[r²SCAN] CeCd(PO₄)₂ in I4̄m2: energy above hull = 0.0 meV/atom, cohesive energy = 5.53 eV/atom, density = 5.00 g/cm³
[r2SCAN+rVV10] CuSb2F12 in P-1: energy above hull = 0.0 meV/atom, cohesive energy = 3.72 eV/atom, density = 4.66 g/cm³, formation energy with spin-orbit coupling = -2.360 eV/atom
[r²SCAN] Gd₂HgO₄ in C2/m: energy above hull = 0.0 meV/atom, cohesive energy = 5.65 eV/atom, density = 8.87 g/cm³, formation energy with spin-orbit coupling = -2.815 eV/atom
[r2SCAN+rVV10] ErICl₂ in C2/m (remark: 4f levels left out): energy above hull = 11 meV/atom, density = 4.55 g/cm³, formation energy with spin-orbit coupling = -2.310 eV/atom
[r²SCAN] Cs₂SnW₃O₁₂ in C2: energy above hull = 0.0 meV/atom, cohesive energy = 5.80 eV/atom, density = 6.64 g/cm³, formation energy with spin-orbit coupling = -2.313 eV/atom
[r2SCAN+rVV10] Rb₄Ca₃Cl₁₀ in I4/mmm: energy above hull = 21 meV/atom, cohesive energy = 3.94 eV/atom, density = 2.56 g/cm³
[r2SCAN+U] CsRbMnF₅ in Pmmm: energy above hull = 0.0 meV/atom, density = 3.78 g/cm³
[r2SCAN+U] SrInUBr₆ in P3̄1c: energy above hull = 37 meV/atom, density = 4.25 g/cm³
[r²SCAN] La₂EuS₄ in I4̄2d: energy above hull = 0.0 meV/atom, cohesive energy = 5.64 eV/atom, density = 5.52 g/cm³
[r²SCAN] Sr₂Al₂GeO₇ in P2₁: energy above hull = 0.0 meV/atom, cohesive energy = 5.89 eV/atom, density = 4.10 g/cm³
[r²SCAN] Ba₆HfO₈ in Fm3̄m: energy above hull = 67 meV/atom, cohesive energy = 5.76 eV/atom, density = 6.03 g/cm³, formation energy with spin-orbit coupling = -3.002 eV/atom
[r2SCAN+rVV10] C₂₈H₂₂Cl₂N₂ in P1̄: energy above hull = 204 meV/atom, cohesive energy = 5.21 eV/atom, density = 1.45 g/cm³
[r2SCAN+U] Li4MnPdO6 in C2: energy above hull = 5 meV/atom, density = 4.58 g/cm³
[r2SCAN+rVV10] C₁₁H₁₃NO₃S in P1̄: energy above hull = 207 meV/atom, cohesive energy = 4.77 eV/atom, density = 1.55 g/cm³
[r2SCAN+U] CaNiP2O7 in P-1: energy above hull = 6 meV/atom, density = 3.65 g/cm³
[r²SCAN] K₂RaF₄ in I4₁/amd: energy above hull = 45 meV/atom, cohesive energy = 4.33 eV/atom, density = 4.46 g/cm³, formation energy with spin-orbit coupling = -3.372 eV/atom
[r²SCAN] RbHSeO4 in P212121: energy above hull = 0.0 meV/atom, cohesive energy = 3.62 eV/atom, density = 3.40 g/cm³; vs lab value: RbHSeO4 (III, triclinic, P1): density = 3.38 g/cm³ (298 K, X-ray)
[r2SCAN+rVV10] GaCl4 in C2/m: energy above hull = 6 meV/atom, cohesive energy = 2.78 eV/atom, density = 2.52 g/cm³
[r2SCAN+rVV10] Cs₄PbU₃S₁₂ in Im3̄m: energy above hull = 28 meV/atom, cohesive energy = 4.46 eV/atom, density = 5.28 g/cm³, formation energy with spin-orbit coupling = -1.407 eV/atom
[r²SCAN] LiBiF4 in I41/a: energy above hull = 0.0 meV/atom, cohesive energy = 4.03 eV/atom, density = 6.22 g/cm³, formation energy with spin-orbit coupling = -2.695 eV/atom
[r2SCAN+rVV10] NaCu₂ZrCl₈ in P1̄: energy above hull = 26 meV/atom, cohesive energy = 3.71 eV/atom, density = 3.05 g/cm³
[r2SCAN+rVV10] ordered CaBr₀.₅Cl₁.₅ in C2/m: energy above hull = 23 meV/atom, cohesive energy = 4.30 eV/atom, density = 2.61 g/cm³
[r2SCAN+rVV10] C15H15N3O2S in P-1: energy above hull = 234 meV/atom, cohesive energy = 4.93 eV/atom, density = 1.46 g/cm³
[r2SCAN+rVV10] RbAc2AgS4 in Cmcm: energy above hull = 19 meV/atom, cohesive energy = 4.91 eV/atom, density = 5.49 g/cm³, formation energy with spin-orbit coupling = -1.913 eV/atom
[r²SCAN] Na₂Mn₂GeS₆ in C2/m: energy above hull = 57 meV/atom, cohesive energy = 3.65 eV/atom, density = 3.16 g/cm³
[r²SCAN] Cs₃NaOs₂O₉ in P6₃/mmc: energy above hull = 0.0 meV/atom, cohesive energy = 4.54 eV/atom, density = 6.14 g/cm³, formation energy with spin-orbit coupling = -1.547 eV/atom
[r2SCAN+rVV10] K₃Ce₂PuTe₆ in C2/m: energy above hull = 0.0 meV/atom, cohesive energy = 4.11 eV/atom, density = 5.22 g/cm³, formation energy with spin-orbit coupling = -1.583 eV/atom
[r²SCAN] Ho3ScO6 in R-3 (remark: 4f levels left out): energy above hull = 0.0 meV/atom, density = 7.63 g/cm³
[r2SCAN+rVV10] SrZn₂Sb₂ in Pnma: energy above hull = 18 meV/atom, cohesive energy = 2.76 eV/atom, density = 5.90 g/cm³, formation energy with spin-orbit coupling = -0.574 eV/atom
[r2SCAN+rVV10] C₆H₄Cl₂N₂NiO in P2/c: energy above hull = 385 meV/atom, cohesive energy = 4.87 eV/atom, density = 2.27 g/cm³
[r²SCAN] KCaH₃ in Pnma: energy above hull = 34 meV/atom, cohesive energy = 2.47 eV/atom, density = 1.56 g/cm³
[r²SCAN] KNaRe2O8 in C2/m: energy above hull = 50 meV/atom, cohesive energy = 5.28 eV/atom, density = 4.70 g/cm³, formation energy with spin-orbit coupling = -1.957 eV/atom